Computed values

r²SCAN predicts that trigonal Mg4O9V2 (P-3c1, #165) has an electronic permittivity of 4.56, an ionic permittivity of 11.8, a refractive index of 2.14, a birefringence of 0.018, a reflectance below the gap of 0.131 and an electronic polarisability of 19.3 Å³ per formula unit.